* BiAlSe₃ in R3m: PET-OMAD-S+D3(BJ) (machine-learned potential) unit-cell volume (hexagonal axes) 341.5 Å³, number of formula units Z 3
* CaCO₃ in R32: PET-OMat-S (machine-learned potential) volume of the conventional unit cell (hexagonal axes, 15 atoms) 193.1 Å³, volume per atom 12.88 Å³
* CaMg₃Se₄ in Cm: PBEsol volume of the unit cell 448.3 Å³, number of formula units Z 2
* ZrWIr₆ in P6̄m2: PET-OMat-S (machine-learned potential) volume of the conventional unit cell (8 atoms) 121.7 Å³
* ZrCrN₂ in P4/mmm: PET-OMat-S (machine-learned potential) cell volume V (4 atoms) 43.61 Å³
* GaAl₂P₃ in P3m1: WC unit cell volume 124.1 Å³, number of formula units Z 1
* TiRu₄Zn₂Ge in P4/mmm: HSE06 unit cell volume (8 atoms) 108.0 Å³, volume per atom 13.50 Å³
* TlLuWO₆ in Pc: HSE06 unit cell volume (Z = 2) 234.2 Å³
* pyrite-type PdSe₂: MACE-MPA-0 (machine-learned potential) unit cell volume 245.0 Å³, number of formula units Z 4
* K2VSeS2 in P-1: r²SCAN+rVV10 volume of the conventional unit cell (12 atoms) 334.9 Å³
* ReNiSb in F-43m: RPBE cell volume (12 atoms) 209.8 Å³
* BTaC₂ in P3m1: PBEsol volume of the conventional unit cell 81.16 Å³, number of formula units Z 2
* LuMgTiH7 in P-1: r²SCAN+rVV10 conventional cell volume (60 atoms) 490.2 Å³
* Cs₂SiI₆ in Fm3̄m: r²SCAN+rVV10 volume of the unit cell (36 atoms) 1466 Å³
* MgAg₂GeS₄ in P4̄2m: r²SCAN+D3(BJ) unit cell volume (Z = 1) 175.5 Å³
* Hf₂Ni in I4/mcm: PBEsol conventional cell volume 207.2 Å³, number of atoms in the cell 12, volume per atom 17.26 Å³
* SnSi₃O₈ in Cmmm: rigid-ion Morse (force field) cell volume V 220.6 Å³, number of atoms in the cell 24
* CoAg in P-6m2: MACE-MPA-0 (machine-learned potential) unit cell volume (2 atoms) 29.46 Å³, volume per atom 14.73 Å³
* MnCu₂Al Heusler alloy: PBEsol unit cell volume (16 atoms) 199.8 Å³, volume per atom 12.49 Å³
* LiGdF4 in I41/a: LAK cell volume V (24 atoms) 300.2 Å³
* TiNb₄N₅ in C2/m: PET-OMat-S (machine-learned potential) volume of the unit cell (20 atoms) 215.7 Å³, volume per atom 10.79 Å³
* Sr2OsH6 in Fm-3m: r²SCAN+rVV10 volume of the unit cell 435.6 Å³, number of atoms in the cell 36
* MnFe₂Pd₃ in P4/mmm: PET-OMat-S (machine-learned potential) (remark: not the ground state) volume of the conventional unit cell (Z = 1) 85.25 Å³, volume per atom 14.21 Å³
* HfMo2C3 in P-3m1: r2SCAN cell volume V (6 atoms) 65.78 Å³
* Rb₂N₂O₃SeS₂ in Pm: AM05 unit-cell volume 242.3 Å³, number of formula units Z 1
* InScO₃ in C2/m: CHGNet 0.3.0+D3(BJ) (machine-learned potential) unit cell volume 255.9 Å³, number of atoms in the cell 20, volume per atom 12.80 Å³
* trigonal Se in P3121: r²SCAN+D3(BJ) (remark: doubtful: it relaxed to a cell whose proportions differ from the given one's by over 8%) volume of the unit cell 81.36 Å³, number of atoms in the cell 3, volume per atom 27.12 Å³
* AgBiO3 in R-3: r2SCAN cell volume (hexagonal axes) 441.9 Å³, number of formula units Z 6
* Cu₂Ti₅O₁₂ in P2/c: r²SCAN+U+rVV10 conventional cell volume 421.8 Å³, number of formula units Z 2
* SnIn₂ in Fm3̄m: r2SCAN cell volume (Z = 4) 368.1 Å³, volume per atom 30.68 Å³
* Ho₅Fe₁₈CoAs₁₂ in P6̄2m: r2SCAN cell volume V 549.7 Å³, number of atoms in the cell 36, volume per atom 15.27 Å³
* Pb2MgO5 in Cmcm: r2SCAN unit cell volume 465.9 Å³, number of formula units Z 4, volume per atom 14.56 Å³